compound  symmetry  functional  heat capacity at constant volume (50 K) [J/(mol K)]  heat capacity at constant volume (100 K) [J/(mol K)]  heat capacity at constant volume (200 K) [J/(mol K)]  heat capacity at constant volume (298 K) [J/(mol K)]  heat capacity at constant volume (600 K) [J/(mol K)]  heat capacity at constant volume (1000 K) [J/(mol K)]  expt.
beta-NiB4O7  -  r2SCAN+U  6  30  92  148  238  274  -
TmAgTe2  P-421m  r2SCAN+rVV10  56.8  84.4  95.6  97.6  99.2  99.6  -
chalcopyrite GaAs0.5P0.5  -  r²SCAN  11.0  25.4  40.0  44.8  48.6  49.4  -
AlInZnTeSe3  #1  r2SCAN+rVV10  63.7  115.5  152.6  163.8  171.5  173.6  -
Co21Mn2B6  #225  r²SCAN  93  310  531  618  693  713  -
SnHPO4 (stannous hydrogen phosphate)  #14  r2SCAN+rVV10  25.2  52.5  84.7  106.4  142.1  158.2  -
Sr5CaSe6  C2/m  r2SCAN+rVV10  120  228  278  289  296  299  -
W2CrAlO8  #13  r2SCAN+U  20  66  157  212  271  289  -
Ru2NdBa3O9  #176  r²SCAN  81  165  262  309  354  366  -
WCrLa3O6S3  #176  r²SCAN  56  140  241  287  330  342  -
monoclinic silver(I) carbonate (Ag2CO3)  -  r²SCAN  39.6  69.0  92.4  106.2  129.6  141.0  heat capacity 26.62 cal/(mol K) (290.2 K)
Zn3Cs4F10  #64  r²SCAN  139  253  354  388  415  420  -